Simulation summary

According to r2SCAN+rVV10, LaPd₃(110)/Ni₂Ge(001) has a work of separation W_sep of 3.11 J m⁻², a shortest interatomic distance across the interface of 2.42 angstrom and a contact potential difference (CPD) of -0.42 eV. At the r²SCAN level, Ca₈Pt₂Cu (Cm) shows a single-crystal elastic constant C11 of 55.5 GPa, a single-crystal elastic constant C12 of 19.6 GPa, a single-crystal elastic constant C13 of 18.5 GPa, a single-crystal elastic constant C22 of 56.2 GPa, a single-crystal elastic constant C23 of 20.5 GPa and a single-crystal elastic constant C33 of 40.0 GPa. According to r²SCAN, HfNbMo₁₄ (Cmmm) has a Hf 5d PDOS at EF (states/eV/Hf atom) of 0.26, a Nb 4d PDOS at EF (states/eV/Nb atom) of 0.33 and a Mo 4d PDOS at EF (states/eV/Mo atom) of 0.45. At the r²SCAN level, Ca₂MoCu (P4/nmm) shows a theoretical density of 3.97 g/cc, a decomposition energy (negative if stable) of 326 meV atom⁻¹, a cohesive energy per atom of 3.16 eV atom⁻¹ and a N(EF) of 0.59 per eV per atom. At the r2SCAN with HSE06 band edges level, manganese on the gallium site (Mn_Ga) in AgGa₃As₂Se₂ (P4̄m2) (Wyckoff 2f, x = 0.5, y = 0.5, z = 0.26) shows a zero-phonon line (ZPL) for electron capture at q = 0 of 0.65 eV, a Franck–Condon shift for electron capture at charge 0 of 0.11 eV, a luminescence band maximum for radiative capture of an electron by the defect with charge 0 of 0.54 eV and a free-to-bound emission linewidth at 300 K (electron capture in charge state 0) of 0.18 eV. At the r²SCAN level, Ge₄SSeTe₂ (C2/m) (remark: doubtful: the gap is so narrow that the bands may be inverted) shows a CBM effective mass of 0.04 m_e. According to r2SCAN+rVV10 with HSE06 band edges, a selenium vacancy (V_Se) in SiSe₂ (P2₁/c) (Wyckoff 4e, x = 0.49, y = 0.19, z = 0.73) has an unpaired electron number in the q = +2 state of 0.00, an unpaired electron number in the q = 0 state of 0.00, an unpaired electron number in the q = -1 state of 1 and an unpaired electron number in the q = -2 state of 0.00. According to GGA-PBEsol, ZrZn₂Sb (I4̄m2) has a Debye temperature derived from elastic moduli of 364.0 K.